[hybrid DFT (HSE06)] cubic antiperovskite ZnFe3C: unit cell volume = 58.89 Å³, number of atoms in the cell = 5
[DFT (r2SCAN)] vaesite (NiS2): volume of the conventional unit cell (Z = 4) = 184.7 Å³
[DFT (r2SCAN)] Y2Ge3N4 (Imm2, no. 44): unit cell volume = 523.1 Å³, number of atoms in the cell = 36, volume per atom = 14.53 Å³
[DFT (PBEsol)] Ta2NaKO6 (Amm2, no. 38): volume of the conventional unit cell (20 atoms) = 250.2 Å³, volume per atom = 12.51 Å³
[r2SCAN+rVV10] C5H4ClNO2 (P21/c, no. 14): unit cell volume (Z = 4) = 554.3 Å³
[r2SCAN+D4] PH4Cl3 (Cmc21, no. 36): unit cell volume = 522.6 Å³, number of formula units Z = 4
[DFT (r2SCAN)] ScAg3O3 (P-1, no. 2): unit-cell volume (Z = 10) = 1028 Å³, volume per atom = 14.69 Å³
[HISS] full-Heusler GaRu2Ti: cell volume (16 atoms) = 218.2 Å³, volume per atom = 13.64 Å³
[r2SCAN+U] TcUNa2O6 (P21/c, no. 14): conventional cell volume (20 atoms) = 249.2 Å³
[AM05] zinc-blende SiGe: cell volume V = 172.9 Å³, number of formula units Z = 4
[DFT (r2SCAN)] ZnIr2B (P63/mmc, no. 194): unit cell volume = 98.08 Å³, number of atoms in the cell = 8
[DFT (r2SCAN)] Ir5W4Ta (P4/mmm, no. 123): volume of the unit cell (Z = 1) = 150.6 Å³
[DFT (r2SCAN)] WEuON2 (P4/mmm, no. 123): volume of the unit cell = 62.10 Å³, number of formula units Z = 1
[DFT (PBEsol)] CaSe2O5 (C2/c, no. 15): unit-cell volume = 507.2 Å³, number of formula units Z = 4
[SCAN+rVV10] Sb4Te3SeBr4 (P3m1, no. 156): unit cell volume = 388.1 Å³, number of atoms in the cell = 12, volume per atom = 32.35 Å³
[DFT (r2SCAN)] MoLuC2 (P63/mmc, no. 194): unit cell volume (8 atoms) = 94.64 Å³
[DFT (PBE)] Al3Ba3Si2Ge (R32, no. 155): unit cell volume (hexagonal axes, 27 atoms) = 762.5 Å³
[PET-OMAD-S (machine-learned potential)] GaAl3N3As (Pm): unit cell volume = 106.0 Å³, number of atoms in the cell = 8
[r2SCAN+rVV10] Cr3Sr2As2O2 (I4/mmm, no. 139): conventional cell volume = 300.6 Å³, number of formula units Z = 2
[PET-OMAD-S (machine-learned potential)] WHf3Ge3Si5 (P2, no. 3): conventional cell volume = 187.9 Å³, number of atoms in the cell = 12, volume per atom = 15.66 Å³
[DFT (PBEsol)] ordered Sr0.5Ca0.5Pt (Amm2, no. 38): unit cell volume (8 atoms) = 192.1 Å³
[DFT (PBEsol)] Ca3BC2 (P42/mnm, no. 136): unit-cell volume = 201.4 Å³, number of formula units Z = 2
[DFT (r2SCAN)] Ni3Cu3Sn2 (P-6m2): conventional cell volume (Z = 1) = 105.6 Å³
[DFT (r2SCAN)] Be6As3P (Ia-3, no. 206): unit cell volume = 1156 Å³, number of formula units Z = 8
[DFT (r2SCAN)] ordered In0.75Ga0.25Bi (P-4m2, no. 115): unit cell volume (8 atoms) = 295.2 Å³
[DFT (PBEsol)] In2ScYN4 (P4/mmm, no. 123): cell volume V = 102.0 Å³, number of atoms in the cell = 8
[DFT (r2SCAN)] Pt3Pd3Ge2 (Pmmm, no. 47): conventional cell volume = 119.7 Å³, number of formula units Z = 1
[MACE-MPA-0 (machine-learned potential)] FeIr2Nb (Cmcm, no. 63): conventional cell volume = 230.5 Å³, number of atoms in the cell = 16, volume per atom = 14.41 Å³
[r2SCAN+rVV10] Zr5Se8 (Cm, no. 8): unit-cell volume = 613.1 Å³, number of atoms in the cell = 26, volume per atom = 23.58 Å³
[DFT (r2SCAN)] SnTlNaO4 (Pnma, no. 62): cell volume = 369.0 Å³, number of formula units Z = 4
[r2SCAN+rVV10] CaLiN (Pnma, no. 62): cell volume (12 atoms) = 168.4 Å³, volume per atom = 14.03 Å³
[DFT (PBEsol)] PtHf6P2 (P-62m, no. 189): volume of the conventional unit cell (Z = 1) = 164.9 Å³